At the HSE06 hybrid DFT level, In4AlP3Sb2 [Imm2] (at 8 GPa) (remark: without LO-TO splitting) shows a highest-frequency Γ mode without LO–TO splitting of 435 1/cm. According to BEEF-vdW, Al2GaPO7 [Cm] (remark: doubtful) has a hole eff. mass (directional harmonic avg.) of 3.819 m0. According to r2SCAN meta-GGA, LiScS2 [R-3m] has an energy above the convex hull of 0.0 meV/atom, a crystal binding energy relative to isolated atoms of 4.90 eV atom⁻¹ and a theoretical density of 2.69 g/cm³. According to r2SCAN meta-GGA, a (112)-oriented Ca2TmNbO6 surface [Imm2] (remark: perhaps lowered by a distortion) has a surface energy per unit area of 0.98 J/m². At the r2SCAN with spin–orbit coupling level, SrZrO3 [Cmcm] shows a valence-band spin splitting of 0.00 meV, a linear-in-k valence-band spin-splitting parameter of 0.00 eV Å, a conduction-band spin splitting of 0.00 meV and a spin-splitting coefficient α_CB of 0.00 eV Å. According to r2SCAN meta-GGA, Ta2Nb2CN [P3m1] ((11-20) in-plane biaxial strain of -1%) has a lowest ω_opt(Γ) (< 0 if imaginary) of 73.47 1/cm. According to r2SCAN meta-GGA, InPS4 [I-4] has a centre wavenumber of the strongest Raman band of 265 1/cm, an area percentage of the strongest Raman peak of 50, a Raman efficiency of the strongest peak of 2000 ×10⁻⁹ per cm per sr, a total Raman scattering efficiency of 3900 ×10⁻⁹ per cm per sr and a ⟨ε_∞⟩ of 5.11. According to r2SCAN meta-GGA, the (110) surface of Ge2ON2 [Cmc21] (ending in GeN over O, from the bulk band edges) has an E_vac − E_CBM of 3.89 eV. At the r2SCAN+rVV10 level, a-Si0.759N0.241:H (21 at.% H, mass density 2.312 g cm⁻³) (remark: a learned potential made the glass) shows a specific heat capacity in the harmonic approximation at 500 K of 0.994 J/(g K) and a specific heat capacity in the harmonic approximation at 600 K of 1.05 J/(g K). According to r2SCAN meta-GGA, HfF4 [P2_1/c] (remark: without LO-TO splitting) has a highest-frequency Γ mode without LO–TO splitting of 664 1/cm. At the r2SCAN meta-GGA level, MgMn3C [P4mm] (remark: metallic, and in good metals electrons carry most of the heat) shows a Pugh ratio (K/G) of 1.28, a longitudinal sound velocity of 6.20 km/s, a transverse sound velocity of 3.83 km/s, a v_m of 4.23 km/s, a T_Debye of 530 K and a lower limit of lattice thermal conductivity of 1.4 W/mK. At the r2SCAN meta-GGA level, FePd6Cu [P4/mmm] shows a ρλ along the worst axis of 9.46 ×10⁻¹⁶ Ω m² and a degree of spin polarization of the current of 35 %.